DFT results

[PBEsol] CaCdO₄SnZn in Pm (remark: doubtful: the cell and its end members may not have kept one structure): energy of mixing from CaSnZn2O4 and CaSnCd2O4 in the Pmm2 structure = -36.83 meV/atom